| compound | symmetry | theory | shear modulus G [GPa] | Young's modulus of elasticity [GPa] | Poisson coefficient | density [g cm⁻³] | bulk modulus −V(∂P/∂V) [GPa] | Ranganathan–Ostoja-Starzewski anisotropy index |
|---|---|---|---|---|---|---|---|---|
| Y4Ru3 | No. 217 | DFT (r2SCAN) | 41.5 | 109 | 0.32 | 7.18 | 99.0 | 0.61 |